DFT results

compound & space group & system & method & remark & result \\
\hline
MgGeP2 & I-42d & Ge vacancy & HSE06 & further charges may be stable & (+2/+1) charge transition level above the VBM 0.54 eV; (+2/+1) charge transition level below the CBM 1.57 eV; (+1/0) charge transition level above the VBM 0.62 eV; (+1/0) charge transition level below the CBM 1.48 eV; (0/−2) charge transition level above the VBM 1.93 eV; (0/−2) charge transition level below the CBM 0.18 eV \\
MgGeAs2(001) [I-42d]/MoO3(100) [Pnma] heterojunction & - & - & r²SCAN+rVV10 with HSE06 band edges & - & valence band step from MoO3 to MgGeAs2 2.56 eV; conduction band step from MoO3 to MgGeAs2 0.87 eV \\
Y6FeSe2 & P-62m & - & r²SCAN & - & magnetization 0.050 T; spin polarization at EF -20 % \\
Bi2Ni2S5 & C2/m & - & r²SCAN+rVV10 & - & ρ_calc 6.19 g cm⁻³; energy relative to competing phases 99 meV/atom; energy of cohesion 3.74 eV per atom \\
2H-WS2 & P63/mmc & O on S's site next to Re on W's site & HSE06 & - & net spin moment at charge +1 0 Bohr magnetons; net spin moment at charge 0 1 Bohr magnetons \\
Pb2In3PaSe6 & C2/m & - & r²SCAN+rVV10 & - & principal EFG component Vzz at the Pb site -2.28 ×10²¹ V/m²; quadrupole asymmetry parameter for lead 0.57; principal EFG component Vzz at the Pa site 6.21 ×10²¹ V/m²; quadrupole asymmetry parameter for protactinium 0.56 \\
Mg6InBi & P4/mmm & - & r²SCAN & - & ε″ (interband, 3 eV) 9.5; ε″ (interband, 5 eV) 2.1 \\
In2Sc3AlN6 & Pm & - & LAK & - & ΔEf -1.17 eV per atom \\
C5H7N3S & P2_1/c & - & r²SCAN+rVV10 & - & effective electron mass in the b direction 2.8 m0; electron effective mass at 2° from the normal to the bc plane 3.1 m0; effective electron mass at 2° to the c direction 4.2 m0 \\
InSnSb & P3m1 & -0.75% strain applied along the [0001] axis & LAK & - & density of states within about 0.2 eV of the Fermi energy 0.359 states/eV per atom \\
Ca2CrF8 & P-1 & - & HSE06 & - & size of the largest magnetic moment inside any chromium atomic sphere 1.62 Bohr magnetons \\
rock salt YN & - & +3% axial strain along [001] at fixed cross-section & PET-OMAD-S (machine-learned potential) & without LO-TO splitting & highest Γ-point phonon frequency 247 cm^-1 \\